* Rb2NaHgF6 (Fm-3m), In substituting for Hg, 1 in 4: r2SCAN+SOC (remark: doubtful: it includes the strain energy of another functional's geometry) energy of substitution -6.7 eV
* Ag6Al5 (Cm), Ge substituting for Al (next to 4 Ag and 8 Al), 1 in 15: DFT (r2SCAN) energy of substitution 0.6 eV
* Hf2Nb2WC5 (R3m), B replacing C (B_{C}) (next to 3 Hf and 3 W), 1/20 substitution: DFT (r2SCAN) energy of substitution 0.2 eV
* LaPtNiAl (R3m), Fe replacing Al (Fe_{Al}), 1/8 substitution: DFT (r2SCAN) energy of substitution 1.5 eV
* La4PdAg3 (P4/mmm), Au replacing Ag (Au_{Ag}) (14-fold site), 1/12 substitution: PET-OMAD-S (machine-learned potential) energy of substitution -1.1 eV
* Ti2CrZn (P4/mmm), Ta replacing Ti (Ta_{Ti}), 1/16 substitution: DFT (r2SCAN) energy of substitution 0.1 eV
* Ti3B4 (C2/m), C substituting for B (3-fold site), 1 in 20: hybrid DFT (HSE06) energy of substitution 0.9 eV
* In8P4As3Sb (Cm), Hg substituting for In (site 7 of 8), 1 in 16: DFT (LDA) (remark: doubtful: it includes the strain energy of another functional's geometry) energy of substitution 0.8 eV
* Zr10Si7 (P-31m), As replacing Si (As_{Si}) (6-fold site), 1/21 substitution: DFT (r2SCAN) energy of substitution -1.4 eV
* ordered In0.4Al0.6Sb (Cm), Hg replacing In (Hg_{In}), 1/6 substitution: r2SCAN+SOC (remark: doubtful: it includes the strain energy of another functional's geometry) energy of substitution 0.9 eV
* Li2TlBiCl6 (R-3), Na replacing Li (Na_{Li}), 1/6 substitution: MACE-MPA-0 (machine-learned potential) energy of substitution 0.0 eV
* Ga2AlPAs2 (C2), Pb substituting for Ga (next to 3 As and 1 P), 1 in 12: optB86b-vdW (remark: doubtful: it includes the strain energy of another functional's geometry) energy of substitution 1.9 eV